SrTi2O5 [Cmcm], temperature: 300, carriers: holes, doping: 19 by r²SCAN -> ratio of POP to total scattering rate for holes in the pristine crystal at T = 300 K 88 %, 1/τ$_{POP}$ (holes, pure crystal, 300 K) 41.5 per ps, hole deformation potential 3.1 eV, electronic dielectric constant supplied to AMSET 5.2, zero-frequency dielectric constant ε(0) given to AMSET 65.8